First-principles data

G0W0 from r²SCAN run on Mg₂Al₂Se₅ (#164) finished: calculated band gap by G0W0 = 2.79 eV
G0W0 from r²SCAN run on MgBeS₂ (#122) finished: calculated band gap by G0W0 = 5.09 eV
G0W0 from r²SCAN run on La₁₆Ga₈AsN₂₃ (#3) finished: calculated band gap by G0W0 = 2.07 eV
G0W0 from r²SCAN run on BaSrPb2O6 (Pmc21) finished: calculated band gap by G0W0 = 1.31 eV
G0W0 from r²SCAN run on RbLaSi₂Te₂O₁₂ (#147) finished: calculated band gap by G0W0 = 6.58 eV
G0W0 from r²SCAN run on SrTh2(CN2)2N2 (R-3m) finished: calculated band gap by G0W0 = 3.06 eV